Computed values

Ru5Rh (Cm) by r2SCAN → volume of the unit cell 162.2 Å³, number of formula units Z 2
InCuRb2Cl6 (Fmm2) by r2SCAN+rVV10 → unit-cell volume (40 atoms) 1074 Å³
ordered MgHf0.5Zr1.5In3 (I4mm) by r2SCAN+SOC → conventional cell volume (24 atoms) 527.1 Å³
Ni8PdPtFe2 (Pm) by EAM (force field) → volume of the unit cell (12 atoms) 138.4 Å³
α-GeTe (R3m) by LDA → unit cell volume (hexagonal axes) 158.6 Å³, number of atoms in the cell 6
Al4NAsSb2 (P3m1) by PBEsol → cell volume V 179.1 Å³, number of formula units Z 1
HfTm3N4 (Cmmm) by r2SCAN → unit cell volume (16 atoms) 207.7 Å³
ZnScAlSe3Te (P1) by LDA → volume of the conventional unit cell (Z = 1) 179.5 Å³